Formula & Symmetry & System & Functional & Result \\
\hline
tetragonal NiZr$_2$ & I4/mcm, no. 140 & uniaxial strain ε = +2.4% along [100] & r2SCAN & N(E) within ~0.2 eV of E$_F$ 0.953 states/eV per atom; E$_{strained}$ − E$_{unstrained}$ 1.839 meV/atom; σ (uniaxial, tension positive) 1.278 GPa \\
orthorhombic AlGaNAs & Pmm2, no. 25 & with the lattice vectors of GaAlNP & BLYP & N(E) within ~0.2 eV of E$_F$ 0.120 states/eV per atom \\
AuCu3-type Pd$_3$Lu & - & - & rev-vdW-DF2 & N(E) within ~0.2 eV of E$_F$ 0.620 states/eV per atom; mean Fermi velocity ⟨v$_F$⟩ 3.988 10⁵ m/s \\
TiSSe & - & ultrathin sheet & LDA & N(E) within ~0.2 eV of E$_F$ 0.281 states/eV per atom \\
trigonal Ga$_4$As$_3$Sb & P3m1, no. 156 & with the lattice vectors of Al$_4$As$_3$Sb & PBEsol & N(E) within ~0.2 eV of E$_F$ 0.028 states/eV per atom \\
body-centered cubic Nb & - & at 1.5 GPa & PBE & N(E) within ~0.2 eV of E$_F$ 1.536 states/eV per atom; mean Fermi velocity ⟨v$_F$⟩ 5.553 10⁵ m/s \\
rock-salt ScN & Fm-3m, no. 225 & - & PBEsol & N(E) within ~0.2 eV of E$_F$ 0.031 states/eV per atom; G$_{Hill}$ 166.4 GPa; polycrystalline Young's modulus (Hill) 396.4 GPa; elastic stiffness coefficient c$_{11}$ 429.5 GPa; elastic stiffness coefficient c$_{12}$ 106.4 GPa; elastic stiffness coefficient c$_{44}$ 169.7 GPa \\
delta-WN & P-6m2, no. 187 & - & r2SCAN & N(E) within ~0.2 eV of E$_F$ 0.483 states/eV per atom; mean Fermi velocity ⟨v$_F$⟩ 7.451 10⁵ m/s \\